| Compound | Symmetry | Method | Remark | Result |
|---|---|---|---|---|
| YScSb2 | Pmmn | PET-MAD-S 1.6 (machine-learned potential) | - | unit-cell volume 221.4 Å³; number of atoms in the cell 8 |
| Hf3Fe4Al | No. 166 | PBEsol | - | unit-cell volume (hexagonal axes) 336.1 Å³; number of formula units Z 3; volume per atom 14.00 Å³ |
| Na6NI3 | No. 225 | PBEsol | - | unit-cell volume (Z = 4) 1198 Å³ |
| LaAg(SeO4)2 | P-1 | r2SCAN | - | unit-cell volume (Z = 2) 351.8 Å³ |
| NaCl-type chromium monocarbide | - | LDA | - | unit-cell volume (Z = 4) 63.95 Å³ |
| KAs4O6(N3) | No. 191 | r2SCAN+rVV10 | - | unit-cell volume (14 atoms) 218.8 Å³ |
| PbSO3F4 | No. 198 | r2SCAN | - | unit-cell volume (Z = 4) 536.0 Å³; volume per atom 14.89 Å³ |
| CsLi11Ta2Sb2S16 | No. 2 | r2SCAN+rVV10 | - | unit-cell volume 1499 Å³; number of formula units Z 2 |
| Re3Pt12Cu | No. 123 | PET-OMat-S (machine-learned potential) | - | unit-cell volume 244.6 Å³; number of formula units Z 1; volume per atom 15.29 Å³ |
| SiS2 | P42/mnm | MACE-MPA-0 (machine-learned potential) | doubtful: it relaxed to a cell whose proportions differ from the given one's by over 8% | unit-cell volume 113.7 Å³; number of atoms in the cell 6 |
| ZnO | P42/mnm | r2SCAN+D3(BJ) | - | unit-cell volume 97.75 Å³; number of formula units Z 4 |
| LuSbTe | No. 129 | r2SCAN | - | unit-cell volume (Z = 2) 162.8 Å³; volume per atom 27.14 Å³ |
| HfCrC | No. 62 | MACE-MPA-0 (machine-learned potential) | - | unit-cell volume 156.6 Å³; number of formula units Z 4 |
| AgCdPuO5 | C2/c | r2SCAN+U | - | unit-cell volume 516.2 Å³; number of formula units Z 4 |
| BaAu2Ge | No. 194 | HISS | - | unit-cell volume 208.3 Å³; number of atoms in the cell 8 |
| Hf2ReTc3 | No. 166 | r2SCAN | - | unit-cell volume (hexagonal axes) 302.6 Å³; number of formula units Z 3 |